| compound | method | Sommerfeld parameter γ [mJ/(mol K²)] |
|---|---|---|
| infinite-layer CaCuO2 | PBEsol+DMFT | 3.668 |